Simulation summary

Crystal  Symmetry  Functional  Result
Mg2SrAsP  Cmmm  MACE-MPA-0 (machine-learned potential)  unit cell volume (Z = 4) 480.4 Å³; volume per atom 24.02 Å³
Na2Cs2OAt2  I4/mmm  r2SCAN  unit cell volume 521.7 Å³; number of atoms in the cell 14; volume per atom 37.27 Å³
La2Ba2SiGe3  Cm  HSE06  unit cell volume 477.9 Å³; number of formula units Z 2
lithium aluminum telluride  P-3m1  PET-OMAD-S (machine-learned potential)  unit cell volume 93.95 Å³; number of formula units Z 1